1. InTlRb2O4 (P2/m): r2SCAN electric field gradient (EFG) Vzz at thallium nuclei 14.2 ×10²¹ V/m², Tl-site field-gradient asymmetry parameter 0.21, electric field gradient (EFG) Vzz at indium nuclei 6.14 ×10²¹ V/m², In-site field-gradient asymmetry parameter 0.10, magnitude of CQ(In) 115 MHz, highest-frequency In NQR line 19.1 MHz
2. TlHgCoCl5 (C2/c): r2SCAN+U+rVV10 electric field gradient (EFG) Vzz at thallium nuclei 8.15 ×10²¹ V/m², Tl-site field-gradient asymmetry parameter 0.30, electric field gradient (EFG) Vzz at cobalt nuclei -2.05 ×10²¹ V/m², Co-site field-gradient asymmetry parameter 0.72, magnitude of CQ(Co) 20.8 MHz, highest-frequency Co NQR line 4.22 MHz
3. PuBaLiTe3 (Cmcm): r2SCAN+rVV10 electric field gradient (EFG) Vzz at lithium nuclei -0.033 ×10²¹ V/m², Li-site field-gradient asymmetry parameter 0.05, magnitude of CQ(Li) 0.032 MHz, highest-frequency Li NQR line 0.016 MHz, electric field gradient (EFG) Vzz at barium nuclei -3.17 ×10²¹ V/m², Ba-site field-gradient asymmetry parameter 0.29
4. Mn2LiP3O10 (P21/m): r2SCAN+U electric field gradient (EFG) Vzz at lithium nuclei 0.29 ×10²¹ V/m², Li-site field-gradient asymmetry parameter 0.58, magnitude of CQ(Li) 0.277 MHz, highest-frequency Li NQR line 0.146 MHz, electric field gradient (EFG) Vzz at manganese nuclei 2.30 ×10²¹ V/m², Mn-site field-gradient asymmetry parameter 0.64
5. CaCoSi3 (Cmmm): r2SCAN electric field gradient (EFG) Vzz at calcium nuclei 1.22 ×10²¹ V/m², Ca-site field-gradient asymmetry parameter 0.19, magnitude of CQ(Ca) 1.21 MHz, highest-frequency Ca NQR line 0.258 MHz, electric field gradient (EFG) Vzz at cobalt nuclei -4.16 ×10²¹ V/m², Co-site field-gradient asymmetry parameter 0.06
6. AlIr2Y2 (C2/c): r2SCAN electric field gradient (EFG) Vzz at yttrium nuclei 8.02 ×10²¹ V/m², Y-site field-gradient asymmetry parameter 0.93, electric field gradient (EFG) Vzz at aluminum nuclei -3.01 ×10²¹ V/m², Al-site field-gradient asymmetry parameter 0.42, magnitude of CQ(Al) 10.7 MHz, highest-frequency Al NQR line 3.10 MHz
7. Ni4Nb9Ge (I4/mcm): r2SCAN electric field gradient (EFG) Vzz at germanium nuclei 11.7 ×10²¹ V/m², Ge-site field-gradient asymmetry parameter 0.00, magnitude of CQ(Ge) 55.4 MHz, highest-frequency Ge NQR line 9.24 MHz
8. K2OsCOBr5 (Pnma): r2SCAN+rVV10 electric field gradient (EFG) Vzz at potassium nuclei 0.65 ×10²¹ V/m², K-site field-gradient asymmetry parameter 0.30, magnitude of CQ(K) 0.954 MHz, highest-frequency K NQR line 0.484 MHz, C-site field-gradient asymmetry parameter 0.00
9. Mn2CeB6 (Immm): r2SCAN electric field gradient (EFG) Vzz at manganese nuclei -2.93 ×10²¹ V/m², Mn-site field-gradient asymmetry parameter 0.72, magnitude of CQ(Mn) 23.4 MHz, highest-frequency Mn NQR line 6.47 MHz
10. Fe6MgGe4 (R-3m): r2SCAN electric field gradient (EFG) Vzz at magnesium nuclei -1.04 ×10²¹ V/m², Mg-site field-gradient asymmetry parameter 0.00, magnitude of CQ(Mg) 4.99 MHz, highest-frequency Mg NQR line 1.50 MHz, electric field gradient (EFG) Vzz at iron nuclei -5.72 ×10²¹ V/m², Fe-site field-gradient asymmetry parameter 0.29
11. AgYO (P4/nmm): r2SCAN electric field gradient (EFG) Vzz at silver nuclei 8.41 ×10²¹ V/m², Ag-site field-gradient asymmetry parameter 0.00, electric field gradient (EFG) Vzz at yttrium nuclei 2.95 ×10²¹ V/m², Y-site field-gradient asymmetry parameter 0.00, electric field gradient (EFG) Vzz at oxygen nuclei 1.18 ×10²¹ V/m², O-site field-gradient asymmetry parameter 0.00
12. GaBaGeH (P3m1): r2SCAN electric field gradient (EFG) Vzz at barium nuclei 4.01 ×10²¹ V/m², Ba-site field-gradient asymmetry parameter 0.00, magnitude of CQ(Ba) 22.9 MHz, highest-frequency Ba NQR line 11.4 MHz, electric field gradient (EFG) Vzz at gallium nuclei 2.81 ×10²¹ V/m², Ga-site field-gradient asymmetry parameter 0.00